Simulation summary

| Formula | Symmetry | Case | Functional | Remark | Highest Γ-point phonon frequency [cm^-1] |
|---|---|---|---|---|---|
| MgYZn4 | P6/mmm | - | MACE-MPA-0 (machine-learned potential) | without LO-TO splitting | 199 |
| Mo2RuAl | Immm | - | DFT-PBEsol | without LO-TO splitting | 346 |
| Ba4Pd4Te3Se | Imm2 | +3% biaxial strain in the (010) plane, other dimensions held | DFT-PBEsol | without LO-TO splitting | 139 |
| GeSi10C | P3m1 | - | GFN1-xTB (tight binding) | without LO-TO splitting | 647 |